Cs3Y2Br9 (space group R-3c) by r²SCAN+rVV10 => isochoric heat capacity (50 K) 217 J/(mol K), isochoric heat capacity (100 K) 294 J/(mol K), isochoric heat capacity (200 K) 332 J/(mol K), isochoric heat capacity (298 K) 342 J/(mol K), isochoric heat capacity (600 K) 347 J/(mol K), isochoric heat capacity (1000 K) 349 J/(mol K)
K<sub>2</sub>NaGaAs<sub>2</sub> (space group Ibam, orthorhombic) by r²SCAN+rVV10 => isochoric heat capacity (50 K) 57.0 J/(mol K), isochoric heat capacity (100 K) 108.6 J/(mol K), isochoric heat capacity (200 K) 136.8 J/(mol K), isochoric heat capacity (298 K) 144.0 J/(mol K), isochoric heat capacity (600 K) 148.2 J/(mol K), isochoric heat capacity (1000 K) 149.4 J/(mol K)
BaSeF (space group C2/m, monoclinic) by r²SCAN+rVV10 => isochoric heat capacity (50 K) 28.5 J/(mol K), isochoric heat capacity (100 K) 51.6 J/(mol K), isochoric heat capacity (200 K) 66.9 J/(mol K), isochoric heat capacity (298 K) 71.1 J/(mol K), isochoric heat capacity (600 K) 73.8 J/(mol K), isochoric heat capacity (1000 K) 74.4 J/(mol K)
NiSeO<sub>2</sub> (space group P1, triclinic) by r²SCAN+U => isochoric heat capacity (50 K) 19.6 J/(mol K), isochoric heat capacity (100 K) 42.8 J/(mol K), isochoric heat capacity (200 K) 68.4 J/(mol K), isochoric heat capacity (298 K) 80.8 J/(mol K), isochoric heat capacity (600 K) 94.0 J/(mol K), isochoric heat capacity (1000 K) 97.6 J/(mol K)
SrGeOSe2 (space group P212121) by r2SCAN => isochoric heat capacity (50 K) 43.0 J/(mol K), isochoric heat capacity (100 K) 74.5 J/(mol K), isochoric heat capacity (200 K) 100.0 J/(mol K), isochoric heat capacity (298 K) 110.0 J/(mol K), isochoric heat capacity (600 K) 120.0 J/(mol K), isochoric heat capacity (1000 K) 123.0 J/(mol K)
AgSn<sub>2</sub>As<sub>3</sub> (space group Cc, monoclinic) by r²SCAN+rVV10 => isochoric heat capacity (50 K) 59.4 J/(mol K), isochoric heat capacity (100 K) 105.0 J/(mol K), isochoric heat capacity (200 K) 135.0 J/(mol K), isochoric heat capacity (298 K) 142.8 J/(mol K), isochoric heat capacity (600 K) 148.2 J/(mol K), isochoric heat capacity (1000 K) 148.8 J/(mol K)
KNb(PO<sub>4</sub>)<sub>2</sub> (space group C2/c, monoclinic) by r2SCAN => isochoric heat capacity (50 K) 38 J/(mol K), isochoric heat capacity (100 K) 88 J/(mol K), isochoric heat capacity (200 K) 157 J/(mol K), isochoric heat capacity (298 K) 200 J/(mol K), isochoric heat capacity (600 K) 260 J/(mol K), isochoric heat capacity (1000 K) 283 J/(mol K)
SrZn(SO4)2 (space group R-3) by r2SCAN => isochoric heat capacity (50 K) 42 J/(mol K), isochoric heat capacity (100 K) 100 J/(mol K), isochoric heat capacity (200 K) 160 J/(mol K), isochoric heat capacity (298 K) 198 J/(mol K), isochoric heat capacity (600 K) 258 J/(mol K), isochoric heat capacity (1000 K) 282 J/(mol K)
tetragonal Rb2TeBr6 (space group I4/m) by r²SCAN+rVV10 => isochoric heat capacity (50 K) 144.0 J/(mol K), isochoric heat capacity (100 K) 192.6 J/(mol K), isochoric heat capacity (200 K) 215.1 J/(mol K), isochoric heat capacity (298 K) 220.5 J/(mol K), isochoric heat capacity (600 K) 223.2 J/(mol K), isochoric heat capacity (1000 K) 224.1 J/(mol K)
C<sub>10</sub>H<sub>10</sub>Br<sub>4</sub>MnN<sub>2</sub> (space group C2/c, monoclinic) by r²SCAN+rVV10 => isochoric heat capacity (50 K) 105 J/(mol K), isochoric heat capacity (100 K) 170 J/(mol K), isochoric heat capacity (200 K) 235 J/(mol K), isochoric heat capacity (298 K) 294 J/(mol K), isochoric heat capacity (600 K) 443 J/(mol K), isochoric heat capacity (1000 K) 540 J/(mol K)
CoAuO<sub>2</sub> (space group R-3m, rhombohedral) by r²SCAN+U => isochoric heat capacity (50 K) 13.2 J/(mol K), isochoric heat capacity (100 K) 29.2 J/(mol K), isochoric heat capacity (200 K) 55.6 J/(mol K), isochoric heat capacity (298 K) 72.8 J/(mol K), isochoric heat capacity (600 K) 91.6 J/(mol K), isochoric heat capacity (1000 K) 96.4 J/(mol K)
Cs4Ga2Se5 (space group P-1) by r²SCAN+rVV10 => isochoric heat capacity (50 K) 154 J/(mol K), isochoric heat capacity (100 K) 219 J/(mol K), isochoric heat capacity (200 K) 256 J/(mol K), isochoric heat capacity (298 K) 266 J/(mol K), isochoric heat capacity (600 K) 272 J/(mol K), isochoric heat capacity (1000 K) 274 J/(mol K)
LaCoGe (space group P4/nmm, tetragonal) by r2SCAN => isochoric heat capacity (50 K) 24.9 J/(mol K), isochoric heat capacity (100 K) 52.5 J/(mol K), isochoric heat capacity (200 K) 67.8 J/(mol K), isochoric heat capacity (298 K) 71.7 J/(mol K), isochoric heat capacity (600 K) 74.1 J/(mol K), isochoric heat capacity (1000 K) 74.4 J/(mol K)
Ca4MgAu (space group F-43m) by r2SCAN => isochoric heat capacity (50 K) 64.8 J/(mol K), isochoric heat capacity (100 K) 114.6 J/(mol K), isochoric heat capacity (200 K) 139.2 J/(mol K), isochoric heat capacity (298 K) 144.6 J/(mol K), isochoric heat capacity (600 K) 148.2 J/(mol K), isochoric heat capacity (1000 K) 149.4 J/(mol K)
double perovskite Ca2CoWO6 by r²SCAN+U => isochoric heat capacity (50 K) 26 J/(mol K), isochoric heat capacity (100 K) 82 J/(mol K), isochoric heat capacity (200 K) 158 J/(mol K), isochoric heat capacity (298 K) 195 J/(mol K), isochoric heat capacity (600 K) 233 J/(mol K), isochoric heat capacity (1000 K) 243 J/(mol K)
La<sub>2</sub>Bi (space group I4/mmm, tetragonal) by r²SCAN+rVV10 => isochoric heat capacity (50 K) 47.4 J/(mol K), isochoric heat capacity (100 K) 66.0 J/(mol K), isochoric heat capacity (200 K) 72.6 J/(mol K), isochoric heat capacity (298 K) 73.8 J/(mol K), isochoric heat capacity (600 K) 74.7 J/(mol K), isochoric heat capacity (1000 K) 74.7 J/(mol K)
BaInP (space group Pnma, orthorhombic) by r²SCAN+rVV10 => isochoric heat capacity (50 K) 32.1 J/(mol K), isochoric heat capacity (100 K) 54.6 J/(mol K), isochoric heat capacity (200 K) 68.1 J/(mol K), isochoric heat capacity (298 K) 71.7 J/(mol K), isochoric heat capacity (600 K) 74.1 J/(mol K), isochoric heat capacity (1000 K) 74.4 J/(mol K)
monoclinic MgWO<sub>4</sub> by r2SCAN => isochoric heat capacity (50 K) 12.0 J/(mol K), isochoric heat capacity (100 K) 37.8 J/(mol K), isochoric heat capacity (200 K) 82.2 J/(mol K), isochoric heat capacity (298 K) 107.4 J/(mol K), isochoric heat capacity (600 K) 135.6 J/(mol K), isochoric heat capacity (1000 K) 144.0 J/(mol K) [expt.: heat capacity 26.14 cal/(mol K) (298 K)]
Li<sub>6</sub>TeO<sub>6</sub> (space group R-3, rhombohedral) by r2SCAN => isochoric heat capacity (50 K) 17 J/(mol K), isochoric heat capacity (100 K) 66 J/(mol K), isochoric heat capacity (200 K) 170 J/(mol K), isochoric heat capacity (298 K) 233 J/(mol K), isochoric heat capacity (600 K) 296 J/(mol K), isochoric heat capacity (1000 K) 313 J/(mol K)
Ga<sub>4</sub>SnSb<sub>2</sub>Se (space group I-42m, tetragonal) by r²SCAN+rVV10 => isochoric heat capacity (50 K) 73.6 J/(mol K), isochoric heat capacity (100 K) 137.6 J/(mol K), isochoric heat capacity (200 K) 179.2 J/(mol K), isochoric heat capacity (298 K) 189.6 J/(mol K), isochoric heat capacity (600 K) 196.8 J/(mol K), isochoric heat capacity (1000 K) 198.4 J/(mol K)
Ba<sub>2</sub>YAg<sub>5</sub>Se<sub>6</sub> (space group C2/m, monoclinic) by r²SCAN+rVV10 => isochoric heat capacity (50 K) 178 J/(mol K), isochoric heat capacity (100 K) 281 J/(mol K), isochoric heat capacity (200 K) 329 J/(mol K), isochoric heat capacity (298 K) 340 J/(mol K), isochoric heat capacity (600 K) 347 J/(mol K), isochoric heat capacity (1000 K) 349 J/(mol K)
Cu<sub>2</sub>C<sub>3</sub>S<sub>3</sub> (space group P-1, triclinic) by r2SCAN => isochoric heat capacity (50 K) 35.2 J/(mol K), isochoric heat capacity (100 K) 70.4 J/(mol K), isochoric heat capacity (200 K) 114.4 J/(mol K), isochoric heat capacity (298 K) 138.4 J/(mol K), isochoric heat capacity (600 K) 172.8 J/(mol K), isochoric heat capacity (1000 K) 188.0 J/(mol K)
ZnIn2SnSb4 (space group I-42m) by r²SCAN+rVV10 => isochoric heat capacity (50 K) 88.0 J/(mol K), isochoric heat capacity (100 K) 150.4 J/(mol K), isochoric heat capacity (200 K) 184.8 J/(mol K), isochoric heat capacity (298 K) 192.8 J/(mol K), isochoric heat capacity (600 K) 197.6 J/(mol K), isochoric heat capacity (1000 K) 199.2 J/(mol K)
MgMnSe<sub>2</sub> (space group P-4m2, tetragonal) by r²SCAN+rVV10 => isochoric heat capacity (50 K) 31.6 J/(mol K), isochoric heat capacity (100 K) 61.2 J/(mol K), isochoric heat capacity (200 K) 86.0 J/(mol K), isochoric heat capacity (298 K) 92.8 J/(mol K), isochoric heat capacity (600 K) 98.0 J/(mol K), isochoric heat capacity (1000 K) 99.2 J/(mol K)